Computed values

formula & symmetry & functional & colour parameter L* & a* (CIELAB colour) & CIELAB b* (+ yellow, − blue) & C* \\
\hline
La₂Pd₄ZnAl₃ & P-4m2, no. 115 & r²SCAN & 82 & -3 & 12 & 13 \\
Hf₂Zr₂C₃ & C2/m, no. 12 & r²SCAN & 70 & 0.00 & 2 & 2 \\
TaWPd₆ & Pmm2, no. 25 & r²SCAN & 80 & -1 & 0.00 & 1 \\
BaPdBi & P-6m2 & r2SCAN+rVV10 & 76 & -9 & 25 & 27 \\
Ba₃In₄Al₂ & C2/m, no. 12 & r²SCAN & 65 & -5 & -14 & 15 \\
ScMg₂Cu₃ & P4/mmm, no. 123 & r²SCAN & 86 & -5 & 17 & 18 \\
Fe3Ni & Immm & r²SCAN & 78 & 3 & 2 & 3 \\
La6SbAs2Se3 & C2/m & r2SCAN+rVV10 & 59 & -7 & -2 & 7 \\
Ca₃Zn₂In & P4/mmm, no. 123 & r²SCAN & 79 & -1 & -3 & 3 \\
WRh₅Ir₄ & P1, no. 1 & r²SCAN & 89 & 0.00 & 1 & 1 \\
MgAg₄Zn₅ & P4/mmm, no. 123 & r²SCAN & 88 & 1 & 1 & 1 \\
Ba₃Pd₂Ga₃ & Cmcm, no. 63 & r²SCAN & 76 & 3 & 3 & 4 \\
CuZnS2 & R3m & r²SCAN & 31 & 42 & -3 & 42 \\
LaPt₃Ge & I4mm, no. 107 & r²SCAN & 78 & -6 & 6 & 8 \\
Ta₂Nb₅Mo & I4/mmm, no. 139 & r²SCAN & 79 & 1 & -1 & 1 \\
Ta4Nb5Au & P4/mmm & r²SCAN & 79 & 4 & 7 & 8 \\